First-principles data

At the r2SCAN+U level, La₄Co₃O₉ (Pnma) shows a compression modulus of 114 GPa.